- AlAsSiS in P3m1, #156: PET-MAD-S 1.6+D3(BJ) (machine-learned potential) cell volume V 88.56 Å³, number of formula units Z 1, volume per atom 22.14 Å³
- CsKScInCl6 in R3, #146: optB88-vdW unit cell volume (hexagonal axes, 30 atoms) 942.9 Å³
- ZrSe2 in R-3m: r2SCAN+D3(BJ) unit cell volume (hexagonal axes) 465.8 Å³, number of atoms in the cell 18
- Au3Cd2In in P-3m1: PBEsol volume of the unit cell 111.8 Å³, number of atoms in the cell 6
- Ti3TaCo4Cu4 in Pmm2: PBEsol volume of the unit cell (12 atoms) 148.5 Å³
- La2MgO2 in I4/mmm: PBEsol unit cell volume 234.5 Å³, number of formula units Z 2
- Zn3P2 in Pn-3m: MACE-MPA-0 (machine-learned potential) cell volume 186.0 Å³, number of atoms in the cell 10, volume per atom 18.60 Å³
- ErMn6Al6 in Immm, #71: PBE unit cell volume 375.7 Å³, number of formula units Z 2
- Ba2SrPd9 in R-3m, #166: r2SCAN unit-cell volume (hexagonal axes, 36 atoms) 721.4 Å³
- O3-NaScO2: PBEsol unit cell volume (hexagonal axes) 139.5 Å³, number of formula units Z 3
- Nb3WMo6 in Amm2, #38: PET-OMat-S (machine-learned potential) unit cell volume (20 atoms) 330.0 Å³, volume per atom 16.50 Å³
- GaAlSb2 in P3m1, #156: HSE06 conventional cell volume 116.6 Å³, number of formula units Z 1